Computed values

When AlCOSc in R-3m is calculated with DFT (r2SCAN), the volume of the conventional unit cell (hexagonal axes) is 278.4 Å³ and the number of atoms in the cell is 24. We ran optB88-vdW on NTi and found that its unit-cell volume is 76.82 Å³ and its number of formula units Z is 4. We ran DFT (r2SCAN) on F12Lu3Sb in P3m1 and found that its unit-cell volume (Z = 1) is 226.6 Å³. We ran r2SCAN+rVV10 on Sb2Se5Si in Cmc2_1 and found that its unit cell volume is 977.3 Å³, its number of atoms in the cell is 32 and its volume per atom is 30.54 Å³. We ran SevenNet-l3i5 (machine-learned potential) on rutile O2V in P4_2/mnm (remark: doubtful: it relaxed to a cell whose proportions differ from the given one's by over 8%) and found that its unit cell volume (6 atoms) is 61.86 Å³. When BN in Fmm2 is calculated with DFT (LDA), the unit-cell volume (Z = 4) is 70.12 Å³. When AsCsP2Rb in Fmmm is calculated with DFT (r2SCAN), the cell volume is 1432 Å³ and the number of formula units Z is 8. We ran DFT (r2SCAN) on NZr2 in P4_2/mnm and found that its cell volume V is 96.90 Å³ and its number of formula units Z is 2.